Compound  Symmetry  Theory  Unit cell volume [Å³]  Number of formula units Z
BaPbWO5  C2/m, no. 12  DFT (r2SCAN)  562.2  4